Calculations on CsGeAsCl6 (P312) with r2SCAN+rVV10 yield a volume of 33 Å³/atom.